Calculated properties

LDA predicts that Hf₃TeSe₈ (space group R3̄m, No. 166) has a unit-cell volume (hexagonal axes) of 901.1 Å³, a number of atoms in the cell of 36 and a volume per atom of 25.03 Å³.
r²SCAN predicts that MgHfZn2 (space group Cmcm) has a unit-cell volume of 571.2 Å³ and a number of atoms in the cell of 32.
rVV10 predicts that BiKSeTe (space group R3m, No. 160) has a unit-cell volume (hexagonal axes, Z = 3) of 413.4 Å³.
PBE gives hexagonal MoP a unit-cell volume of 29.08 Å³ and a number of formula units Z of 1.
r²SCAN+rVV10 gives RhBa₈As₃Br₄ (space group R3̄m, No. 166) a unit cell volume (hexagonal axes) of 1780 Å³ and a number of formula units Z of 3.
PET-OMat-S (machine-learned potential) gives Hf₃CN (space group R3̄, No. 148) a cell volume V (hexagonal axes) of 430.7 Å³ and a number of formula units Z of 6.
SevenNet-l3i5 (machine-learned potential) gives GaSc₂YN₄ (space group I4/mmm, No. 139) a unit cell volume of 192.8 Å³, a number of atoms in the cell of 16 and a volume per atom of 12.05 Å³.
TM predicts that TiHfSi (space group P4/nmm, No. 129) has a volume of the conventional unit cell (6 atoms) of 101.2 Å³.
PBE+U predicts that MnNa₅F₈ (space group C2/m, No. 12) has a cell volume of 418.9 Å³ and a number of atoms in the cell of 28.
PBE gives Ga4Al2P3Sb2As (space group Cm) a cell volume V of 578.4 Å³, a number of atoms in the cell of 24 and a volume per atom of 24.10 Å³.
PET-OMat-S (machine-learned potential) predicts that RuFe (space group Pm3̄m, No. 221) has a volume of the unit cell of 25.92 Å³, a number of atoms in the cell of 2 and a volume per atom of 12.96 Å³.
BLYP predicts that InGaBAlAs₄ (space group Pm, No. 6) has a unit cell volume of 191.2 Å³ and a number of formula units Z of 1.
SCAN gives AlGaIn₂Sb₄ (space group P4̄m2, No. 115) a volume of the conventional unit cell of 254.4 Å³ and a number of formula units Z of 1.
PBE predicts that ordered AlP₀.₅As₀.₅ (space group P3m1, No. 156) has a cell volume V of 89.00 Å³ and a number of atoms in the cell of 4.
HSE06 gives Cu₂CoSiSe₄ (space group I4̄2m, No. 121) (remark: not the ground state) a unit cell volume of 341.2 Å³ and a number of formula units Z of 2.
r²SCAN+rVV10 predicts that Li₂GeS₃ (space group Cmc2₁, No. 36) has a volume of the conventional unit cell (Z = 4) of 482.4 Å³.